{"compound": "ZrSnSi2O8", "space_group": "Immm", "method": "SevenNet-l3i5 (machine-learned potential)", "unit cell volume (24 atoms) [Å³]": 250.2}
{"compound": "Zr3Ru4In", "space_group": "Im-3m", "method": "r2SCAN", "unit-cell volume [Å³]": 270.9, "number of atoms in the cell": 16}
{"compound": "MgTi2Au3", "space_group": "P4/mmm", "method": "HSE06", "cell volume [Å³]": 103.2, "number of formula units Z": 1}
{"compound": "yellow-phase cesium tin iodide", "space_group": "Pnma", "method": "PBE+D3", "cell volume [Å³]": 870.4, "number of atoms in the cell": 20}
{"compound": "ordered NiSe0.5S0.5", "space_group": "P-6m2", "method": "RPBE", "volume of the unit cell [Å³]": 59.41, "number of atoms in the cell": 4}
{"compound": "Ca4Ir3", "space_group": "C2/c", "method": "r2SCAN", "cell volume V (28 atoms) [Å³]": 696.1}
{"compound": "K3Cr2VSe6", "space_group": "C2/m", "method": "r2SCAN", "conventional cell volume (24 atoms) [Å³]": 568.1}
{"compound": "HfSnSe4", "space_group": "Imma", "method": "PBEsol", "unit cell volume (Z = 4) [Å³]": 617.6, "volume per atom [Å³]": 25.73}
{"compound": "CoNiSi2", "space_group": "Pmn21", "method": "GFN1-xTB (tight binding)", "unit cell volume (Z = 2) [Å³]": 102.5, "volume per atom [Å³]": 12.82}
{"compound": "PtHfTe4", "space_group": "Pmn2_1", "method": "r2SCAN+D4", "cell volume V [Å³]": 714.2, "number of atoms in the cell": 24}
{"compound": "Nb2VRh", "space_group": "Ama2", "method": "r2SCAN", "cell volume (16 atoms) [Å³]": 254.1, "volume per atom [Å³]": 15.88}
{"compound": "ZnVO3F", "space_group": "P2_1/m", "method": "r2SCAN", "cell volume (Z = 2) [Å³]": 130.6}
{"compound": "SnGe2SeTe2", "space_group": "I4/mmm", "method": "PBEsol", "unit cell volume [Å³]": 311.3, "number of formula units Z": 2}
{"compound": "CaAu2Sn2", "space_group": "C2/m", "method": "r2SCAN", "volume of the conventional unit cell [Å³]": 244.3, "number of formula units Z": 2}
{"compound": "Mg3CoAu2", "space_group": "P4/mmm", "method": "PET-OMat-S (machine-learned potential)", "unit cell volume [Å³]": 99.57, "number of formula units Z": 1}
{"compound": "Cs2NaSnSb2", "space_group": "Ibam", "method": "r2SCAN+rVV10", "unit cell volume (Z = 4) [Å³]": 947.3}
{"compound": "calcium azide (Ca(N3)2)", "space_group": "Fddd", "method": "HSE06", "unit-cell volume [Å³]": 753.2, "number of atoms in the cell": 56}
{"compound": "MnPtI6", "space_group": "P312", "method": "r2SCAN+U", "unit cell volume [Å³]": 316.2, "number of atoms in the cell": 8, "volume per atom [Å³]": 39.53}
{"compound": "Ti3MnPd4", "space_group": "P4/mmm", "method": "r2SCAN", "unit cell volume [Å³]": 122.2, "number of atoms in the cell": 8}
{"compound": "Fe5Co2PtNi2", "space_group": "P4mm", "method": "PBEsol", "cell volume V (10 atoms) [Å³]": 114.6}
{"compound": "BeWH4CO4", "space_group": "P6_3mc", "method": "r2SCAN+rVV10", "cell volume V (22 atoms) [Å³]": 238.7}
{"compound": "Ca2ZnO2Cl2", "space_group": "I4/mmm", "method": "MACE-MPA-0 (machine-learned potential)", "unit cell volume [Å³]": 233.6, "number of atoms in the cell": 14}
{"compound": "ordered Cd0.5Zn0.5Se0.5Te0.5", "space_group": "P3m1", "method": "Stillinger-Weber (force field)", "unit cell volume [Å³]": 111.3, "number of atoms in the cell": 4}
{"compound": "Tm2MgSe4", "space_group": "Fd-3m", "method": "r2SCAN+rVV10", "unit cell volume (56 atoms) [Å³]": 1504}